DFT results

* epsilon-FeSi-type NiSi: PET-MAD-S 1.6 (machine-learned potential) unit cell volume 89.35 Å³, number of formula units Z 4, volume per atom 11.17 Å³
* Na7NbSiSe8 (P1): r2SCAN meta-GGA unit cell volume (17 atoms) 454.9 Å³, volume per atom 26.76 Å³
* MnCuO₂ (I4₁22): r2SCAN meta-GGA unit cell volume 180.2 Å³, number of atoms in the cell 16
* Fe₇Co (I4/mmm): r2SCAN meta-GGA volume of the unit cell 185.3 Å³, number of atoms in the cell 16, volume per atom 11.58 Å³
* LaPt₄CuGa₂ (C2/m): r2SCAN meta-GGA volume of the unit cell 279.2 Å³, number of atoms in the cell 16
* AlN (P63/mmc): PBE+D3 unit cell volume 34.08 Å³, number of formula units Z 2
* Pb₃SnTi₂O₉ (P4mm): HISS unit-cell volume 201.6 Å³, number of atoms in the cell 15, volume per atom 13.44 Å³
* YTa₃O₉ (P2₁/m): r²SCANh cell volume 320.1 Å³, number of atoms in the cell 26
* Ni₇VO₈ (Fm3̄m): r²SCAN+U unit-cell volume (64 atoms) 595.2 Å³
* Ga₄B₂N₄AsP (Cm): GGA-PBEsol unit cell volume (Z = 2) 283.6 Å³
* CuCoS2 (P63/mmc): r2SCAN meta-GGA unit-cell volume (8 atoms) 128.3 Å³
* Ge₃MoSe₆ (P3m1): r²SCAN+rVV10 unit cell volume (10 atoms) 232.6 Å³
* TlBaPO₄ (P3̄m1): HSEsol cell volume V (14 atoms) 223.9 Å³
* CuTiF₆ (Fm3̄m): GGA-PBEsol unit cell volume 458.9 Å³, number of atoms in the cell 32, volume per atom 14.34 Å³
* Zr₇ScPb₈ (Cm): r2SCAN meta-GGA volume of the unit cell 788.8 Å³, number of atoms in the cell 32
* Ti₃Rh₉Pt₆H₂ (C2): r2SCAN meta-GGA unit cell volume 532.4 Å³, number of atoms in the cell 40
* Cs₂HgSe₂ (Pbam): r²SCAN0 unit cell volume (10 atoms) 415.6 Å³, volume per atom 41.56 Å³
* CuPbH₆ (R3̄m): r2SCAN meta-GGA unit cell volume (hexagonal axes) 218.8 Å³, number of atoms in the cell 24
* irarsite (IrAsS) (P2₁3): PET-MAD-S 1.6 (machine-learned potential) volume of the conventional unit cell (Z = 4) 196.9 Å³
* BiHF₂ (P4/mmm): GGA-PBE volume of the conventional unit cell (Z = 1) 89.59 Å³, volume per atom 22.40 Å³
* BeAu₂GeO₄ (I4̄): r2SCAN meta-GGA unit-cell volume 192.1 Å³, number of atoms in the cell 16
* delta-WN: GGA-PBEsol unit cell volume 20.09 Å³, number of formula units Z 1
* CaSc₂Te₄ (I422): GGA-PBEsol unit cell volume (Z = 2) 449.1 Å³, volume per atom 32.08 Å³
* Na₂CoVF₇ (C2/m): PBE+U unit cell volume (44 atoms) 590.9 Å³